Crystal & Symmetry & Case & Method & Isomer shift against a source in SmPd3 (Gd) [mm/s] & Quadrupole coupling (Gd) [mm/s] & Field gradient Vzz (Gd) [×10²¹ V/m²] & Field gradient's asymmetry (Gd) \\
\hline
Gd2Mg3Ni2 & Cmmm & 155Gd Mössbauer spectrum & r²SCAN & 0.13 & 1.52 & 3.46 & 0.55 \\
GdPaTe$_4$ & Imm2 & 155Gd nuclear gamma resonance (NGR) spectrum & r²SCAN+rVV10 & 0.61 & 2.07 & 4.70 & 0.77 \\
GdPdIn & P-62m & 155Gd nuclear gamma resonance (NGR) spectrum & r²SCAN & 0.35 & 1.37 & 3.12 & 0.65 \\
Gd2Ir2Be & Immm & 155Gd Mössbauer spectrum & r²SCAN & 0.09 & -6.11 & -13.9 & 0.47 \\
Gd$_3$MnGaS$_7$ & P6$_3$ & 155Gd nuclear gamma resonance (NGR) spectrum & r²SCAN & 0.58 & -4.80 & -10.9 & 0.35 \\